## LiCu2Sb2 [I4/mmm, No. 139]
PET-OMat-S (machine-learned potential) results
unit cell volume (10 atoms): 211.8 Å³

## GaSb [P42/mnm, No. 136]
optB88-vdW results
unit cell volume (Z = 4): 258.2 Å³
volume per atom: 32.28 Å³

## V2GeC [P63/mmc]
optB88-vdW results
unit cell volume: 95.44 Å³
number of formula units Z: 2
volume per atom: 11.93 Å³

## Mg2SnS4 [Cmc21]
LDA results
unit cell volume (28 atoms): 549.7 Å³

## Ti2MnIr2CuAl2 [P-4m2, No. 115]
r2SCAN results
unit cell volume: 108.6 Å³
number of atoms in the cell: 8
volume per atom: 13.58 Å³

## Cu6ZnGe [P-6m2]
PBEsol results
unit cell volume: 95.67 Å³
number of atoms in the cell: 8

## In3Ga2AlP6 [P3m1, No. 156]
PET-MAD-S 1.6 (machine-learned potential) results
unit cell volume (12 atoms): 276.2 Å³

## LaNiPdGe2 [P4/nmm, No. 129]
r2SCAN results
unit cell volume (10 atoms): 180.8 Å³